Calculated properties

1. monoclinic Sc2Se3 (scandium(III) selenide) (space group C2/c, No. 15): r²SCAN average Bader volume of Sc 10.7 Å3, average Bader volume of Se 33.2 Å3
2. tetragonal Ti6NiRh (space group I4/mmm, No. 139): r²SCAN average Bader volume of Ti 13.9 Å3, average Bader volume of Ni 17.3 Å3, average Bader volume of Rh 22.1 Å3
3. hexagonal Mo15Se19 (space group P6_3/m, No. 176): r²SCAN average Bader volume of Mo 14.1 Å3, average Bader volume of Se 28.8 Å3
4. trigonal BaLaPd2Sb2 (space group P-3m1, No. 164): r²SCAN+rVV10 average Bader volume of Ba 27.9 Å3, average Bader volume of La 22.5 Å3, average Bader volume of Pd 25.2 Å3, average Bader volume of Sb 32.0 Å3
5. monoclinic Ra2YAg5S6 (space group C2/m, No. 12): r²SCAN average Bader volume of Ag 20.1 Å3, average Bader volume of Ra 29.6 Å3, average Bader volume of Y 14.9 Å3, average Bader volume of S 26.9 Å3
6. monoclinic LaMg11Pt (space group C2/m, No. 12): r²SCAN average Bader volume of La 29.1 Å3, average Bader volume of Mg 14.5 Å3, average Bader volume of Pt 72.2 Å3
7. hexagonal ZrCuIn (space group P6_3mc, No. 186): r²SCAN average Bader volume of Zr 16.1 Å3, average Bader volume of Cu 17.8 Å3, average Bader volume of In 23.1 Å3
8. cubic La4CoIn12 (space group Im-3m, No. 229): r²SCAN average Bader volume of La 23.9 Å3, average Bader volume of Co 16.7 Å3, average Bader volume of In 26.8 Å3
9. CaAu2Sn (space group P63/mmc): r²SCAN average Bader volume of Ca 13.4 Å3, average Bader volume of Au 26.0 Å3, average Bader volume of Sn 24.4 Å3
10. hexagonal Nd2Co7B3 (space group P6/mmm, No. 191): r²SCAN average Bader volume of Nd 16.7 Å3, average Bader volume of Co 12.0 Å3, average Bader volume of B 8.6 Å3
11. hexagonal Na6CoS4 (space group P6_3mc, No. 186): r²SCAN average Bader volume of Na 9.9 Å3, average Bader volume of Co 12.9 Å3, average Bader volume of S 39.5 Å3
12. Bi4MgTe7 (space group P-3m1): r²SCAN+rVV10 average Bader volume of Bi 27.0 Å3, average Bader volume of Mg 7.1 Å3, average Bader volume of Te 41.1 Å3